Computed values

When a-Mo₇₂Ti₁₆Nb₁₂ (at.%) is calculated with DFT-r2SCAN (remark: a learned potential made the glass; some cells are partly ordered; this method failed its lab check), the κe + κL at 600 K is 14.4 W/m-K.

When melt-quenched amorphous Ta₇₅N₂₅ is calculated with DFT-r2SCAN (remark: a learned potential made the glass; some cells are partly ordered; this method failed its lab check), the κe + κL at 600 K is 7.98 W/m-K.